Task: estimate the r2SCAN result for Ti5N2 (C2/c).
Answer: cell volume 367.6 Å³, number of atoms in the cell 28 and volume per atom 13.13 Å³

Q: What does r2SCAN+rVV10 give for Ag2 Ge1 Hf1 O5 (#33)?
A: The cell volume V (72 atoms) is 984.2 Å³.